Computed values

- Al2AsBi in I-42d, substitutional Te impurity at the As site: a hydrogen-like model (on r²SCAN's band mass) (remark: a hydrogen-like estimate) HSE06 donor charge transition level below the conduction band minimum 0.01 eV, HSE06-calculated depth ΔE of the deepest defect level from the closer of Ec and Ev 0.01 eV
- Bi2S4Sn in R-3m, substitutional vanadium impurity at the Bi site: the study of a defect in HSE06 (with r²SCAN+rVV10's lattice and size correction) HSE06 donor charge transition level below the conduction band minimum 0.72 eV, EA − E_VBM of the defect (HSE06) 0.74 eV, HSE06-calculated depth ΔE of the deepest defect level from the closer of Ec and Ev 0.30 eV